DFT results

When hexagonal Fe₆Ge₂Si in P-62m is calculated with r²SCAN, the rms displacement along one axis at 0 K (Fe) is 0.042 Å, the rms displacement along one axis at 0 K (Ge) is 0.039 Å and the rms displacement along one axis at 0 K (Si) is 0.045 Å. When tetragonal CaN₂ in I4/mmm is calculated with r²SCAN, the rms displacement along one axis at 0 K (Ca) is 0.051 Å and the rms displacement along one axis at 0 K (N) is 0.066 Å. When triclinic FeMg₇Si₄O₁₆ in P-1 is calculated with r2SCAN+U, the rms displacement along one axis at 0 K (Mg) is 0.050 Å, the rms displacement along one axis at 0 K (Fe) is 0.041 Å, the rms displacement along one axis at 0 K (Si) is 0.040 Å and the rms displacement along one axis at 0 K (O) is 0.053 Å. We ran r²SCAN on InNbO4 in P2/c and found that its rms displacement along one axis at 0 K (In) is 0.033 Å, its rms displacement along one axis at 0 K (Nb) is 0.032 Å and its rms displacement along one axis at 0 K (O) is 0.055 Å. When tetragonal MnKAs in P4/nmm is calculated with r2SCAN+rVV10, the rms displacement along one axis at 0 K (K) is 0.061 Å, the rms displacement along one axis at 0 K (Mn) is 0.047 Å and the rms displacement along one axis at 0 K (As) is 0.043 Å. We ran r2SCAN+rVV10 on cubic CdDy₂Te₄ in Fd-3m and found that its rms displacement along one axis at 0 K (Dy) is 0.039 Å, its rms displacement along one axis at 0 K (Cd) is 0.046 Å and its rms displacement along one axis at 0 K (Te) is 0.041 Å. We ran r²SCAN on monoclinic Cu₃KS₂ in C2/m and found that its rms displacement along one axis at 0 K (K) is 0.063 Å, its rms displacement along one axis at 0 K (Cu) is 0.056 Å and its rms displacement along one axis at 0 K (S) is 0.055 Å. When triclinic Ca(H₂PO₄)₂·H₂O in P-1 is calculated with r2SCAN+rVV10, the rms displacement along one axis at 0 K (Ca) is 0.049 Å, the rms displacement along one axis at 0 K (H) is 0.133 Å, the rms displacement along one axis at 0 K (P) is 0.046 Å and the rms displacement along one axis at 0 K (O) is 0.068 Å. We ran r²SCAN on Y3Co2Ge3 in Cmcm and found that its rms displacement along one axis at 0 K (Y) is 0.038 Å, its rms displacement along one axis at 0 K (Co) is 0.044 Å and its rms displacement along one axis at 0 K (Ge) is 0.040 Å. We ran r²SCAN on BaSF in C2/m and found that its rms displacement along one axis at 0 K (Ba) is 0.039 Å, its rms displacement along one axis at 0 K (S) is 0.060 Å and its rms displacement along one axis at 0 K (F) is 0.066 Å. When monoclinic GeIrSe in P2₁ is calculated with r²SCAN, the rms displacement along one axis at 0 K (Ge) is 0.036 Å, the rms displacement along one axis at 0 K (Ir) is 0.026 Å and the rms displacement along one axis at 0 K (Se) is 0.034 Å. When sarcopside-type Co₃P₂O₈ is calculated with r2SCAN+U, the rms displacement along one axis at 0 K (Co) is 0.042 Å, the rms displacement along one axis at 0 K (P) is 0.040 Å and the rms displacement along one axis at 0 K (O) is 0.056 Å.